Fe₃Zn₁₀ [Fmm2] | r²SCAN | unit-cell volume: 1411 Å³ | number of atoms in the cell: 104
AgInTeS [I2₁2₁2₁] | r2SCAN+rVV10 | unit cell volume: 454.2 Å³ | number of formula units Z: 4